At the r2SCAN+rVV10 level, Sn(NH2)2F2 (C2/m) (at 300 K) shows a median lifetime of heat-carrying phonons along the direction of lowest thermal conductivity of 7.6 ps.